Computed values

AlCoY$_3$S$_7$ [P6$_3$, #173] by r2SCAN meta-GGA => effective mass of conduction electrons within the a–b plane 28 m0, electron effective mass along c 3.2 m0